Formula; Symmetry; Case; Method; Remark; Lattice thermal conductivity along the most conductive direction at 300 K (BTE, r2SCAN+U) [W m-1 K-1]; r2SCAN+U BTE mean phonon thermal conductivity at 300 K neglecting phonon-isotope scattering [W m-1 K-1]; r2SCAN+U phonon thermal conductivity in the a direction at 300 K from Boltzmann transport theory [W m-1 K-1]; b-axis κ_L at 300 K from the phonon BTE with r2SCAN+U [W m-1 K-1]; κ_ph ∥ c (300 K, BTE, r2SCAN with Hubbard U) [W m-1 K-1]
monoclinic Al1 Fe1 K2 Mn4 O12; C2/m; temperature: 300; r2SCAN+U; without scattering by spins; 17.18; 11.48; 17.18; 15.56; 2.60
orthorhombic O12 P3 Ti2 V1; Cmcm; temperature: 300; r2SCAN+U; without scattering by spins; 18.92; 15.01; 18.92; 15.28; 10.62
cubic In3 O6 V1; Ia-3; temperature: 300; r2SCAN+U; without scattering by spins; 2.06; 2.08; 2.06; 2.06; 2.06
BeMnO2; I-42d; temperature: 300, grain: 20; r2SCAN+U; without scattering by spins; 24.42; 22.85; 24.42; 24.42; 19.66
monoclinic Ag2 Ge1 Ni1 O4; P2/m; temperature: 300; r2SCAN+U; without scattering by spins; 28.01; 20.57; 14.29; 18.08; 27.00